Simulation summary

## ScHI2 (space group R3m), temperature: 300, carriers: holes, doping: 19
AMSET in r2SCAN with spin-orbit coupling results
hole mobility at 300 K (AMSET): 29 cm² V⁻¹ s⁻¹
AMSET-predicted Seebeck coefficient α at nh = 10¹⁹ cm⁻³ and T = 300 K: 317 μV/K
AMSET-calculated p-type power factor maximized over carrier concentration at 300 K: 9.8 μW/(cm K²)